| formula | symmetry | theory | result |
|---|---|---|---|
| VSn7O16 | No. 148 | r2SCANh | cell volume (hexagonal axes) 769.0 Å³; number of atoms in the cell 72; volume per atom 10.68 Å³ |
| NaCl-type lanthanum arsenide | - | r2SCAN | cell volume 238.5 Å³; number of atoms in the cell 8 |
| Pt2SnHfSe8 | No. 10 | vdW-DF-cx | cell volume (Z = 1) 281.7 Å³ |
| Ta3CaBa2O9 | No. 123 | MACE-MPA-0 (machine-learned potential) | cell volume 205.9 Å³; number of atoms in the cell 15; volume per atom 13.73 Å³ |
| InTi2C | No. 166 | r2SCAN | cell volume (hexagonal axes, 12 atoms) 180.4 Å³ |
| Li2Ta2SeS3 | P3m1 | r2SCAN+rVV10+SOC | cell volume 128.3 Å³; number of formula units Z 1 |
| Mg2Ba2P3 | No. 12 | r2SCAN+rVV10 | cell volume 738.6 Å³; number of formula units Z 4; volume per atom 26.38 Å³ |
| Y3FrF10 | No. 225 | r2SCAN | cell volume (Z = 8) 1615 Å³ |
| HfBi2 | P4/nmm | r2SCAN | cell volume 162.3 Å³; number of formula units Z 2; volume per atom 27.05 Å³ |
| rock-salt ZnS | Fm-3m | r2SCAN | cell volume (8 atoms) 129.8 Å³ |
| Al2Rh2Fe2TiHf | No. 115 | r2SCAN | cell volume 109.4 Å³; number of formula units Z 1; volume per atom 13.68 Å³ |
| Sr2Ru3O8 | C2/m | r2SCAN | cell volume (26 atoms) 359.6 Å³ |
| BiLuO2 | No. 166 | MACE-MPA-0 (machine-learned potential) | cell volume (hexagonal axes) 211.0 Å³; number of formula units Z 3 |
| GeBrI | No. 12 | vdW-DF | cell volume 425.6 Å³; number of atoms in the cell 12 |
| C16H4F10N4 | No. 2 | r2SCAN+D3(BJ) | cell volume 359.4 Å³; number of formula units Z 1 |
| Y4Al3GaO12 | P-1 | PBEsol | cell volume (20 atoms) 206.8 Å³ |